{"formula": "Al2GaB6", "sg": "R-3m", "xc": "SG4", "formation energy [eV per atom]": 0.05}
{"formula": "2H-NbSe2", "xc": "r2SCAN+rVV10", "electrons per atom (filled shells, Nb 4d)": 4.0, "electrons per atom (filled shells, Se 4p)": 4.3, "band centre from the Fermi level (filled shells, Se 4p) [eV]": -2.98}
{"formula": "C14H16CdN2O6", "sg": "P21/c", "xc": "HSE", "computed band gap [eV]": 4.85}
{"formula": "Mg4SnTe5", "sg": "Immm", "xc": "r²SCAN", "formation energy [eV per atom]": -0.82}
{"formula": "CuZnMo2O8", "sg": "P1", "xc": "HSE", "computed least direct gap [eV]": 3.67}
{"formula": "BaTe3", "sg": "P-421m", "xc": "r²SCAN", "remark": "doubtful", "static dielectric constant": 20.6}
{"formula": "Mn2Pt2AlSi", "sg": "P21/m", "xc": "r²SCAN", "density [g/cm³]": 10.35, "energy above competing phases [meV/atom]": 25, "cohesive energy [eV/atom]": 5.08, "states at Fermi level [per eV per atom]": 0.33}
{"formula": "P21/m TiS3(10-1) on R-3m Ba3Nb2O8(01-12)", "xc": "r2SCAN+rVV10", "work of separation [J/m²]": 0.46, "shortest distance across [Å]": 1.96, "interface dipole [eV]": 0.64}